* P6₃/mmc Ti (101̄0)/Pnma BiCuS₂ (001) interface: r2SCAN+rVV10 with HSE06 band edges (remark: this method failed a lab check: a barrier's change between two metals on one substrate) p-type barrier height 0.87 eV
* a-Nb₀.₈Si₀.₂O₂.₀₆N₀.₂₃ deposited on GaN: r2SCAN with hybrid band edges (remark: a learned potential made the glass) valence band discontinuity ΔEv (positive if higher in GaN) 1.027 eV
* Pd₃Ir in contact with a-ZrO₂: r2SCAN with HSE06 band edges (remark: a learned potential made the glass; doubtful) p-type barrier height 3.097 eV
* largely disordered HfPt in contact with a-Al₂O₃, with 4.5 interfacial O atoms per nm²: r2SCAN with HSE06 band edges (remark: a learned potential made the glass; doubtful) p-type barrier height 4.315 eV
* TiN (110)/monolayer BiOBr contact: r2SCAN+rVV10 with HSE06 band edges (remark: the sheet didn't stay whole; this method failed a lab check: a barrier's change between two contacts, against spectra) p-type barrier height 3.83 eV
* a-Ge₂In₂O₇ deposited on GaN: r2SCAN with hybrid band edges (remark: a learned potential made the glass) valence band discontinuity ΔEv (positive if higher in GaN) 1.379 eV
* largely disordered Ni₃Y in contact with a-Al₂O₃, with 7 interfacial O atoms per nm²: r2SCAN with HSE06 band edges (remark: a learned potential made the glass; doubtful) p-type barrier height 4.456 eV
* crystalline Ir₃Pd in contact with a-ZrO₂: r2SCAN with HSE06 band edges (remark: a learned potential made the glass; doubtful) p-type barrier height 3.084 eV